Calculated properties

DFT-r2SCAN run on La3CuSiS7 in P63 finished: computed smallest direct band-gap energy Eg,dir = 2.15 eV